First-principles data

| crystal | space group | method | result |
|---|---|---|---|
| ferroelectric LiNbO3 | R3c | LDA | unit-cell volume (hexagonal axes, Z = 6) 304.9 Å³ |
| CdTlNaTe2 | C2/m | PET-OMAD-S (machine-learned potential) | unit-cell volume (Z = 4) 642.1 Å³ |
| MnCoCdO4 | Pmmn | PBE+U | unit-cell volume 337.1 Å³; number of formula units Z 4; volume per atom 12.04 Å³ |
| Ru2RhSc3Ge3 | Amm2 | r²SCAN | unit-cell volume (Z = 2) 293.2 Å³ |
| Mn5Ta4Ti | P4/mmm | HSE06 | unit-cell volume 138.8 Å³; number of atoms in the cell 10 |
| CsIrS2 | R3m | HSE06 | unit-cell volume (hexagonal axes, Z = 3) 267.5 Å³ |
| Ni5Zn3Mg7O15 | P1 | HSE06 | unit-cell volume 557.4 Å³; number of formula units Z 2 |
| SnCd2Ti | P4/mmm | LAK | unit-cell volume (4 atoms) 85.47 Å³ |